Simulation summary

[HSE] HfCrRuAl (F-43m), (111) biaxial strain, ε = +0.8%: net spin moment = 0.75 μB/atom
[r²SCAN] CaH(BH4) (Pmn21): net spin moment = 0.00 μB/atom
[r²SCAN] Rb2OsF6 (I4/mmm): net spin moment = 0.00 μB/atom
[r2SCAN+rVV10] GdNHBr (P63mc): net spin moment = 0.00 μB/atom
[r²SCAN] Ti7VRu16Ge8 (Fm-3m): net spin moment = 0.03 μB/atom
[r²SCAN] C15 NbCr2: net spin moment = 0.00 μB/atom
[GGA-PBEsol] Ti6Rh7Al16 (Fm-3m): net spin moment = 0.00 μB/atom
[r²SCAN] GdCoC2 (Amm2): net spin moment = 1.75 μB/atom
[r²SCAN] Cr3BN (Cmcm): net spin moment = 0.00 μB/atom
[r²SCAN] Y6Ni2Rh (Immm): net spin moment = 0.00 μB/atom
[r²SCAN] Ga4(OH)8Cl3F (P1): net spin moment = 0.00 μB/atom
[r²SCAN] V8Mn5Al3 (R3m): net spin moment = 0.69 μB/atom
[r2SCAN+rVV10] KPbNpCl6 (P-31c): net spin moment = 0.00 μB/atom
[r2SCAN+U] LaCoTcO6 (P312): net spin moment = 0.00 μB/atom
[r²SCAN] W2NiCu (P-3) (remark: the magnetic order is undecided): net spin moment = 0.12 μB/atom
[MS0] Fe7Sn (I4/mmm): net spin moment = 2.18 μB/atom
[r²SCAN] ScTiN2 (P4/mmm): net spin moment = 0.00 μB/atom
[r²SCAN] Cu2O (P42/mnm): net spin moment = 0.00 μB/atom
[r2SCAN+rVV10] RbAgPuTe2S (P21/m): net spin moment = 0.00 μB/atom
[r²SCAN] V3Cr3Mn2 (Pmmm): net spin moment = 0.10 μB/atom
[r2SCAN+U] BaCaCuO3 (C2/m): net spin moment = 0.00 μB/atom
[r²SCAN] Ba2Te7O16 (Cm): net spin moment = 0.00 μB/atom
[r2SCAN+U] Ca2AlCrO5 (Ima2): net spin moment = 0.00 μB/atom
[r2SCANh] ordered Pb2Zr0.125Ti0.875O4 (Cm): net spin moment = 0.00 μB/atom